According to r2SCAN+rVV10 shifted to the HSE06 gap, SrCaIn2Br6 (R3) has a direct absorption edge (α = 1 μm⁻¹) of 4.32 eV, a calculated onset–gap separation (E_onset − E_gap) of 0.12 eV, a direct absorption edge (α = 10 μm⁻¹) of 4.37 eV, a direct-transition absorption coefficient α(589 nm) of 0.00 per μm and an ideal solar cell efficiency η (thickness L = 0.5 μm, direct absorption) of 0.0 %.
According to r2SCAN+U shifted to the HSE06 gap, Li2CrVO4 (C2/m, No. 12) has a direct absorption edge (α = 1 μm⁻¹) of 3.09 eV, a calculated onset–gap separation (E_onset − E_gap) of 0.52 eV, a direct absorption edge (α = 10 μm⁻¹) of 3.09 eV, a direct-transition absorption coefficient α(589 nm) of 0.00 per μm and an ideal solar cell efficiency η (thickness L = 0.5 μm, direct absorption) of 2.7 %.
According to r2SCAN shifted to the HSE06 gap, Cs2CdSnO4 (I-4) has a direct absorption edge (α = 1 μm⁻¹) of 3.43 eV, a calculated onset–gap separation (E_onset − E_gap) of 0.04 eV, a direct absorption edge (α = 10 μm⁻¹) of 4.10 eV, a direct-transition absorption coefficient α(589 nm) of 0.00 per μm and an ideal solar cell efficiency η (thickness L = 0.5 μm, direct absorption) of 1.5 %.
At the r2SCAN+rVV10 shifted to the HSE06 gap level, Cs(NH3)2NH2 (C2221, No. 20) shows a direct absorption edge (α = 1 μm⁻¹) of 3.65 eV, a calculated onset–gap separation (E_onset − E_gap) of 0.04 eV, a direct absorption edge (α = 10 μm⁻¹) of 6.06 eV, a direct-transition absorption coefficient α(589 nm) of 0.00 per μm and an ideal solar cell efficiency η (thickness L = 0.5 μm, direct absorption) of 0.7 %.
According to r2SCAN shifted to the HSE06 gap, SrBi2HfO6 (R3, No. 146) has a direct absorption edge (α = 1 μm⁻¹) of 4.25 eV, a calculated onset–gap separation (E_onset − E_gap) of 0.07 eV, a direct absorption edge (α = 10 μm⁻¹) of 4.30 eV, a direct-transition absorption coefficient α(589 nm) of 0.00 per μm and an ideal solar cell efficiency η (thickness L = 0.5 μm, direct absorption) of 0.0 %.
At the r2SCAN shifted to the HSE06 gap level, CaZnF4 (I41/amd, No. 141) shows a direct absorption edge (α = 1 μm⁻¹) of 7.36 eV, a calculated onset–gap separation (E_onset − E_gap) of 0.03 eV, a direct absorption edge (α = 10 μm⁻¹) of 8.48 eV, a direct-transition absorption coefficient α(589 nm) of 0.00 per μm and an ideal solar cell efficiency η (thickness L = 0.5 μm, direct absorption) of 0.0 %.
According to r2SCAN+rVV10 shifted to the HSE06 gap, C12H15NO (P21, No. 4) has a direct absorption edge (α = 1 μm⁻¹) of 5.41 eV, a calculated onset–gap separation (E_onset − E_gap) of 0.34 eV, a direct absorption edge (α = 10 μm⁻¹) of 6.47 eV, a direct-transition absorption coefficient α(589 nm) of 0.00 per μm and an ideal solar cell efficiency η (thickness L = 0.5 μm, direct absorption) of 0.0 %.
At the r2SCAN+rVV10 shifted to the HSE06 gap level, RbPrS2 (R-3m, No. 166) (remark: 4f levels left out) shows a direct absorption edge (α = 1 μm⁻¹) of 3.58 eV, a calculated onset–gap separation (E_onset − E_gap) of 0.45 eV, a direct absorption edge (α = 10 μm⁻¹) of 3.69 eV, a direct-transition absorption coefficient α(589 nm) of 0.00 per μm and an ideal solar cell efficiency η (thickness L = 0.5 μm, direct absorption) of 0.8 %.
According to r2SCAN shifted to the HSE06 gap, AlVO4-type AlPO4 (P-1) has a direct absorption edge (α = 1 μm⁻¹) of 8.60 eV, a calculated onset–gap separation (E_onset − E_gap) of 0.89 eV, a direct absorption edge (α = 10 μm⁻¹) of 9.47 eV, a direct-transition absorption coefficient α(589 nm) of 0.00 per μm and an ideal solar cell efficiency η (thickness L = 0.5 μm, direct absorption) of 0.0 %.
According to r2SCAN+rVV10 shifted to the HSE06 gap, Fr3KCl4 (Cmmm, No. 65) has a direct absorption edge (α = 1 μm⁻¹) of 5.68 eV, a calculated onset–gap separation (E_onset − E_gap) of 0.21 eV, a direct absorption edge (α = 10 μm⁻¹) of 6.57 eV, a direct-transition absorption coefficient α(589 nm) of 0.00 per μm and an ideal solar cell efficiency η (thickness L = 0.5 μm, direct absorption) of 0.0 %.
According to r2SCAN shifted to the HSE06 gap, CsTlTcF6 (P42nm, No. 102) has a direct absorption edge (α = 1 μm⁻¹) of 5.34 eV, a calculated onset–gap separation (E_onset − E_gap) of 0.96 eV, a direct absorption edge (α = 10 μm⁻¹) of 6.29 eV, a direct-transition absorption coefficient α(589 nm) of 0.00 per μm and an ideal solar cell efficiency η (thickness L = 0.5 μm, direct absorption) of 0.0 %.
At the r2SCAN shifted to the HSE06 gap level, BaPbCr2O8 (C2/m, No. 12) shows a direct absorption edge (α = 1 μm⁻¹) of 3.54 eV, a calculated onset–gap separation (E_onset − E_gap) of 0.19 eV, a direct absorption edge (α = 10 μm⁻¹) of 3.59 eV, a direct-transition absorption coefficient α(589 nm) of 0.00 per μm and an ideal solar cell efficiency η (thickness L = 0.5 μm, direct absorption) of 1.1 %.
At the r2SCAN+rVV10 shifted to the HSE06 gap level, C12H36Cl3CrO6S6 (R-3) shows a direct absorption edge (α = 1 μm⁻¹) of 5.03 eV, a calculated onset–gap separation (E_onset − E_gap) of 0.25 eV, a direct absorption edge (α = 10 μm⁻¹) of 5.84 eV, a direct-transition absorption coefficient α(589 nm) of 0.00 per μm and an ideal solar cell efficiency η (thickness L = 0.5 μm, direct absorption) of 0.0 %.
According to r2SCAN shifted to the HSE06 gap, RaHf(PO4)2 (C2/m, No. 12) has a direct absorption edge (α = 1 μm⁻¹) of 6.88 eV, a calculated onset–gap separation (E_onset − E_gap) of 0.15 eV, a direct absorption edge (α = 10 μm⁻¹) of 7.35 eV, a direct-transition absorption coefficient α(589 nm) of 0.00 per μm and an ideal solar cell efficiency η (thickness L = 0.5 μm, direct absorption) of 0.0 %.
According to r2SCAN shifted to the HSE06 gap, Y2SCl4 (C2/c, No. 15) has a direct absorption edge (α = 1 μm⁻¹) of 4.61 eV, a calculated onset–gap separation (E_onset − E_gap) of 0.02 eV, a direct absorption edge (α = 10 μm⁻¹) of 4.79 eV, a direct-transition absorption coefficient α(589 nm) of 0.00 per μm and an ideal solar cell efficiency η (thickness L = 0.5 μm, direct absorption) of 0.0 %.
According to r2SCAN+rVV10 shifted to the HSE06 gap, strontium tellurite (R-3, No. 148) has a direct absorption edge (α = 1 μm⁻¹) of 5.12 eV, a calculated onset–gap separation (E_onset − E_gap) of 0.40 eV, a direct absorption edge (α = 10 μm⁻¹) of 5.38 eV, a direct-transition absorption coefficient α(589 nm) of 0.00 per μm and an ideal solar cell efficiency η (thickness L = 0.5 μm, direct absorption) of 0.0 %.
At the r2SCAN shifted to the HSE06 gap level, olivine-type LiScSiO4 shows a direct absorption edge (α = 1 μm⁻¹) of 6.74 eV, a calculated onset–gap separation (E_onset − E_gap) of 0.09 eV, a direct absorption edge (α = 10 μm⁻¹) of 7.28 eV, a direct-transition absorption coefficient α(589 nm) of 0.00 per μm and an ideal solar cell efficiency η (thickness L = 0.5 μm, direct absorption) of 0.0 %.
At the r2SCAN+rVV10 shifted to the HSE06 gap level, TlInPaCl6 (P-31c, No. 163) shows a direct absorption edge (α = 1 μm⁻¹) of 4.69 eV, a calculated onset–gap separation (E_onset − E_gap) of 1.31 eV, a direct absorption edge (α = 10 μm⁻¹) of 5.58 eV, a direct-transition absorption coefficient α(589 nm) of 0.00 per μm and an ideal solar cell efficiency η (thickness L = 0.5 μm, direct absorption) of 0.2 %.
At the r2SCAN shifted to the HSE06 gap level, K3Rh2IrO6 (C2/m, No. 12) shows a direct absorption edge (α = 1 μm⁻¹) of 3.17 eV, a calculated onset–gap separation (E_onset − E_gap) of 0.24 eV, a direct absorption edge (α = 10 μm⁻¹) of 3.34 eV, a direct-transition absorption coefficient α(589 nm) of 0.00 per μm and an ideal solar cell efficiency η (thickness L = 0.5 μm, direct absorption) of 2.7 %.
At the r2SCAN shifted to the HSE06 gap level, ErOF (R-3m) (remark: 4f levels left out) shows a direct absorption edge (α = 1 μm⁻¹) of 6.88 eV, a calculated onset–gap separation (E_onset − E_gap) of 0.01 eV, a direct absorption edge (α = 10 μm⁻¹) of 7.91 eV, a direct-transition absorption coefficient α(589 nm) of 0.00 per μm and an ideal solar cell efficiency η (thickness L = 0.5 μm, direct absorption) of 0.0 %.
At the r2SCAN+rVV10 shifted to the HSE06 gap level, C24H32N10O10Zn (P-1) shows a direct absorption edge (α = 1 μm⁻¹) of 3.54 eV, a calculated onset–gap separation (E_onset − E_gap) of 0.03 eV, a direct absorption edge (α = 10 μm⁻¹) of 4.26 eV, a direct-transition absorption coefficient α(589 nm) of 0.00 per μm and an ideal solar cell efficiency η (thickness L = 0.5 μm, direct absorption) of 0.9 %.
At the r2SCAN shifted to the HSE06 gap level, Cs2RbK2ReO6 (C2/m) shows a direct absorption edge (α = 1 μm⁻¹) of 3.97 eV, a calculated onset–gap separation (E_onset − E_gap) of 0.38 eV, a direct absorption edge (α = 10 μm⁻¹) of 4.21 eV, a direct-transition absorption coefficient α(589 nm) of 0.00 per μm and an ideal solar cell efficiency η (thickness L = 0.5 μm, direct absorption) of 0.1 %.
According to r2SCAN+rVV10 shifted to the HSE06 gap, AgB2AsO6 (C2/c, No. 15) has a direct absorption edge (α = 1 μm⁻¹) of 3.88 eV, a calculated onset–gap separation (E_onset − E_gap) of 0.46 eV, a direct absorption edge (α = 10 μm⁻¹) of 6.21 eV, a direct-transition absorption coefficient α(589 nm) of 0.00 per μm and an ideal solar cell efficiency η (thickness L = 0.5 μm, direct absorption) of 0.5 %.
According to r2SCAN+rVV10 shifted to the HSE06 gap, C11H8Cl2N2OZn (C2/c) has a direct absorption edge (α = 1 μm⁻¹) of 4.27 eV, a calculated onset–gap separation (E_onset − E_gap) of 0.12 eV, a direct absorption edge (α = 10 μm⁻¹) of 4.76 eV, a direct-transition absorption coefficient α(589 nm) of 0.00 per μm and an ideal solar cell efficiency η (thickness L = 0.5 μm, direct absorption) of 0.0 %.